Pd2In3 (space group #164)
functional: r²SCAN
min. optical phonon freq. at Γ (imag. as negative): 90.37 1/cm

Al2Sn2S5 (space group #33)
functional: r²SCAN
elastic constant C11: 57.8 GPa
elastic constant C12: 7.6 GPa
elastic constant C13: 14.8 GPa
elastic constant C22: 48.6 GPa
elastic constant C23: 18.7 GPa
elastic constant C33: 50.6 GPa

Cd3BeS2Se2 (space group #160)
functional: PET-OMat-S (machine-learned potential)
ΔH_f: -0.63 eV/atom

FeIr7 (space group #225), (211) facet
functional: r²SCAN
surface energy γ: 2.89 J/m^2

Y4CBiSb (space group Cmcm)
functional: r2SCAN+rVV10
Bi 6p-band center vs. E_F (occupied states): -3.23 eV
Sb 5s orbital occupancy per atom: 1.5
Sb 5s-band center vs. E_F (occupied states): -10.05 eV
Sb 5p orbital occupancy per atom: 3.9
Sb 5p-band center vs. E_F (occupied states): -3.29 eV

Ru5Zn2B4 (space group Pbam)
functional: r²SCAN
bare Drude plasma energy: 3.08 eV
lowest unscreened intraband plasma energy over electric-field directions: 2.69 eV
lowest plasmon energy: 23.46 eV
total solar absorptance of an opaque surface: 49 %
luminous transmittance of a 10 nm thick film: 21 %
width of the hyperbolic frequency range: 0.00 eV

In4Pb (space group C2/m)
functional: HSE
cell volume per atom: 27.7 Å³ per atom

yttrium cobaltite (space group #62), conduction electrons
functional: r2SCAN+U + spin-orbit coupling
absolute Seebeck coefficient S(T = 600 K) at doping level N = 1e+18 cm⁻³: -766 uV/K
absolute Seebeck coefficient S(T = 600 K) at doping level N = 1e+19 cm⁻³: -568 uV/K
absolute Seebeck coefficient S(T = 600 K) at doping level N = 1e+20 cm⁻³: -371 uV/K
absolute Seebeck coefficient S(T = 600 K) at doping level N = 1e+21 cm⁻³: -186 uV/K

ScCoRuIn (space group #216)
functional: r²SCAN
average Bader charge of Sc: 1.53 e
average Bader charge of Co: -0.45 e
average Bader charge of Ru: -1.22 e
average Bader charge of In: 0.14 e

Ca2Zn2Ge (space group #12)
functional: r²SCAN
λ at the reflectance dip: 550 nm
reflectivity at the dip: 48 %

Ca3In2As4 (space group #58), (110) facet, As-terminated, with In, Ca and As beneath, from the bulk band edges
functional: r2SCAN+rVV10
CBM depth below vacuum: 3.85 eV

CuMg5O6 (space group #12)
functional: HSE
calculated band gap E_g: 3.63 eV